DFT results

Within r2SCAN, harmonic, Bi₂Sr₄O [I4/mmm, #139] is found to have a lowest optical phonon at Γ (negative if imaginary) by r2SCAN of -48 cm⁻¹, a highest phonon at Γ without the LO shift by r2SCAN of 278 cm⁻¹, a lowest phonon among the waves that double the cell (negative if imaginary) by r2SCAN of -52 cm⁻¹, a most imaginary phonon (negative, or 0 if there is none) by r2SCAN of -52 cm⁻¹ and a top of the phonon spectrum by r2SCAN of 378 cm⁻¹.
CdAcPO [P4/nmm, #129] was studied in r2SCAN, harmonic, where its lowest optical phonon at Γ (negative if imaginary) by r2SCAN equals 47 cm⁻¹, its highest phonon at Γ without the LO shift by r2SCAN equals 421 cm⁻¹, its lowest phonon among the waves that double the cell (negative if imaginary) by r2SCAN equals 28 cm⁻¹, its most imaginary phonon (negative, or 0 if there is none) by r2SCAN equals 0 cm⁻¹, its top of the phonon spectrum by r2SCAN equals 501 cm⁻¹ and its mean phonon frequency by r2SCAN equals 193 cm⁻¹.
Within r2SCAN, harmonic, magnesium tin nitride [R3̄m, #166] is found to have a lowest optical phonon at Γ (negative if imaginary) by r2SCAN of 192 cm⁻¹, a highest phonon at Γ without the LO shift by r2SCAN of 611 cm⁻¹, a lowest phonon among the waves that double the cell (negative if imaginary) by r2SCAN of 89 cm⁻¹, a most imaginary phonon (negative, or 0 if there is none) by r2SCAN of 0 cm⁻¹, a top of the phonon spectrum by r2SCAN of 667 cm⁻¹ and a mean phonon frequency by r2SCAN of 361 cm⁻¹.